r²SCAN gives lanthanum tungsten nitride (LaWN₃) (space group Ama2) a stiffness coefficient c44 of 18.9 GPa, a stiffness coefficient c55 of 83.9 GPa and a stiffness coefficient c66 of 82.3 GPa. r²SCAN gives Cu₂Au (space group Cmcm) a stiffness coefficient c44 of 48.7 GPa, a stiffness coefficient c55 of 72.4 GPa and a stiffness coefficient c66 of 58.6 GPa. r²SCAN predicts that Ti₈CO₃ (space group C2/m) has a stiffness coefficient c46 of -39.9 GPa. r²SCAN predicts that YP5 (space group P21/m) has a stiffness coefficient c46 of -6.0 GPa. r²SCAN+U gives Cu₃NiO(PO₄)₂ (space group P2₁/c) a stiffness coefficient c44 of 48.1 GPa, a stiffness coefficient c55 of 68.3 GPa, a stiffness coefficient c66 of 56.2 GPa, a stiffness coefficient c15 of 2.0 GPa, a stiffness coefficient c25 of -4.4 GPa and a stiffness coefficient c35 of -6.4 GPa. r²SCAN gives Sc4Pt3In (space group P4/mmm) a stiffness coefficient c11 of 192 GPa, a stiffness coefficient c12 of 82.1 GPa, a stiffness coefficient c13 of 110 GPa, a stiffness coefficient c33 of 149 GPa, a stiffness coefficient c44 of 59.7 GPa and a stiffness coefficient c66 of 30.9 GPa. r²SCAN gives Nb₆VSn (space group Pm3̄) a stiffness coefficient c11 of 307 GPa, a stiffness coefficient c12 of 103 GPa and a stiffness coefficient c44 of 69.7 GPa. r²SCAN gives β-NiZn (space group Pm3̄m) a stiffness coefficient c11 of 186 GPa, a stiffness coefficient c12 of 163 GPa and a stiffness coefficient c44 of 123 GPa. r²SCAN gives LaSbO (space group C2/m) (remark: elastically unstable) a stiffness coefficient c44 of -2.8 GPa, a stiffness coefficient c55 of 11.7 GPa, a stiffness coefficient c66 of 19.4 GPa, a stiffness coefficient c15 of 2.5 GPa, a stiffness coefficient c25 of -2.9 GPa and a stiffness coefficient c35 of -5.1 GPa. r²SCAN gives LaBi₃Ti₃O₁₂ (space group Pc) a stiffness coefficient c11 of 132 GPa, a stiffness coefficient c12 of 67.8 GPa, a stiffness coefficient c13 of 53.9 GPa, a stiffness coefficient c22 of 214 GPa, a stiffness coefficient c23 of 25.7 GPa and a stiffness coefficient c33 of 189 GPa. r²SCAN predicts that CaPdIn4 (space group Cmcm) has a stiffness coefficient c11 of 98.8 GPa, a stiffness coefficient c12 of 32.4 GPa, a stiffness coefficient c13 of 53.4 GPa, a stiffness coefficient c22 of 116 GPa, a stiffness coefficient c23 of 43.5 GPa and a stiffness coefficient c33 of 78.4 GPa. r²SCAN gives Mg₃Ag₂Al (space group P4/mmm) a stiffness coefficient c11 of 75.6 GPa, a stiffness coefficient c12 of 61.5 GPa, a stiffness coefficient c13 of 61.6 GPa, a stiffness coefficient c33 of 67.3 GPa, a stiffness coefficient c44 of 58.5 GPa and a stiffness coefficient c66 of 49.5 GPa. r²SCAN+rVV10 gives Sr₈PdCu₂ (space group C2/m) a stiffness coefficient c11 of 29.3 GPa, a stiffness coefficient c12 of 9.9 GPa, a stiffness coefficient c13 of 7.9 GPa, a stiffness coefficient c22 of 26.4 GPa, a stiffness coefficient c23 of 9.6 GPa and a stiffness coefficient c33 of 28.9 GPa. r²SCAN+U gives Li₂MnBr₄ (space group Cmmm) a stiffness coefficient c11 of 36.9 GPa, a stiffness coefficient c12 of 14.5 GPa, a stiffness coefficient c13 of 9.0 GPa, a stiffness coefficient c22 of 36.3 GPa, a stiffness coefficient c23 of 15.1 GPa and a stiffness coefficient c33 of 53.8 GPa. r²SCAN gives Mg₂PN₃ (space group Cmc2₁) a stiffness coefficient c11 of 316 GPa, a stiffness coefficient c12 of 112 GPa, a stiffness coefficient c13 of 102 GPa, a stiffness coefficient c22 of 294 GPa, a stiffness coefficient c23 of 117 GPa and a stiffness coefficient c33 of 210 GPa. r²SCAN+rVV10 predicts that Sr₆RhPd (space group C2/m) has a stiffness coefficient c11 of 39.9 GPa, a stiffness coefficient c12 of 8.9 GPa, a stiffness coefficient c13 of 13.4 GPa, a stiffness coefficient c22 of 26.7 GPa, a stiffness coefficient c23 of 9.6 GPa and a stiffness coefficient c33 of 35.7 GPa. r²SCAN gives BaSr₂Y₆O₁₂ (space group P6̄) a stiffness coefficient c11 of 189 GPa, a stiffness coefficient c12 of 71.0 GPa, a stiffness coefficient c13 of 80.9 GPa, a stiffness coefficient c33 of 278 GPa and a stiffness coefficient c44 of 64.7 GPa. r²SCAN predicts that Ni6BP2 (space group P-62m) has a stiffness coefficient c11 of 381 GPa, a stiffness coefficient c12 of 183 GPa, a stiffness coefficient c13 of 187 GPa, a stiffness coefficient c33 of 265 GPa and a stiffness coefficient c44 of 120 GPa. r²SCAN+rVV10 gives zinc telluride (ZnTe) a stiffness coefficient c11 of 73.7 GPa, a stiffness coefficient c12 of 41.4 GPa and a stiffness coefficient c44 of 34.0 GPa. As measured, it has a C11 of 71.3 GPa (cubic), a C12 of 40.9 GPa (cubic) and a C44 of 31.3 GPa (B3, single crystal, 295 K). r²SCAN+rVV10 gives Y₄GaTe₂Se (space group P2/m) a stiffness coefficient c11 of 118 GPa, a stiffness coefficient c12 of 36.4 GPa, a stiffness coefficient c13 of 45.1 GPa, a stiffness coefficient c22 of 108 GPa, a stiffness coefficient c23 of 50.9 GPa and a stiffness coefficient c33 of 107 GPa. r²SCAN predicts that Rb₂Li₂SiO₄ (space group P1̄) has a stiffness coefficient c45 of -2.7 GPa, a stiffness coefficient c46 of -0.6 GPa and a stiffness coefficient c56 of -8.5 GPa. r²SCAN+rVV10 predicts that BaBiSb (space group P2₁/m) has a stiffness coefficient c44 of 21.5 GPa, a stiffness coefficient c55 of 19.2 GPa, a stiffness coefficient c66 of 29.1 GPa, a stiffness coefficient c15 of -3.9 GPa, a stiffness coefficient c25 of 0.6 GPa and a stiffness coefficient c35 of 0.5 GPa. r²SCAN predicts that Mn2TiSe4 (space group Cm) has a stiffness coefficient c46 of 1.2 GPa. r²SCAN predicts that MnFeGe (space group Pnma) has a stiffness coefficient c11 of 207 GPa, a stiffness coefficient c12 of 123 GPa, a stiffness coefficient c13 of 83.5 GPa, a stiffness coefficient c22 of 167 GPa, a stiffness coefficient c23 of 115 GPa and a stiffness coefficient c33 of 234 GPa. r²SCAN gives HfPd₂Pt₅ (space group Fmmm) a stiffness coefficient c44 of 100 GPa, a stiffness coefficient c55 of 56.9 GPa and a stiffness coefficient c66 of 103 GPa. r²SCAN gives magnesium hydride (MgH₂) (space group Pbca) a stiffness coefficient c44 of 35.1 GPa, a stiffness coefficient c55 of 29.3 GPa and a stiffness coefficient c66 of 36.5 GPa. r²SCAN predicts that Mg₃Ag₂Zn₇ (space group R3̄m) has a stiffness coefficient c11 of 144 GPa, a stiffness coefficient c12 of 53.4 GPa, a stiffness coefficient c13 of 43.2 GPa, a stiffness coefficient c33 of 168 GPa, a stiffness coefficient c44 of 39.4 GPa and a stiffness coefficient c14 of 2.8 GPa. r²SCAN predicts that CaAg2GeS4 (space group I222) has a stiffness coefficient c44 of 9.5 GPa, a stiffness coefficient c55 of 9.9 GPa and a stiffness coefficient c66 of 11.8 GPa. r²SCAN gives Mo₁₅Se₁₉ (space group R3̄c) a stiffness coefficient c11 of 51.0 GPa, a stiffness coefficient c12 of 19.6 GPa, a stiffness coefficient c13 of 26.5 GPa and a stiffness coefficient c33 of 75.9 GPa. r²SCAN gives LaRh (space group Cmcm) a stiffness coefficient c11 of 123 GPa, a stiffness coefficient c12 of 58.5 GPa, a stiffness coefficient c13 of 74.0 GPa, a stiffness coefficient c22 of 87.2 GPa, a stiffness coefficient c23 of 73.5 GPa and a stiffness coefficient c33 of 111 GPa. r²SCAN+rVV10 and r²SCAN gives HgCd₂Se₃ (space group Cc) a stiffness coefficient c44 of 11.8 GPa, a stiffness coefficient c55 of 11.9 GPa, a stiffness coefficient c66 of 16.3 GPa, a stiffness coefficient c15 of 6.3 GPa, a stiffness coefficient c25 of -6.4 GPa and a stiffness coefficient c35 of -0.1 GPa. r²SCAN gives TiNbPd₂ (space group P4/mmm) a stiffness coefficient c11 of 318 GPa, a stiffness coefficient c12 of 92.5 GPa, a stiffness coefficient c13 of 141 GPa, a stiffness coefficient c33 of 292 GPa, a stiffness coefficient c44 of 95.2 GPa and a stiffness coefficient c66 of 22.3 GPa.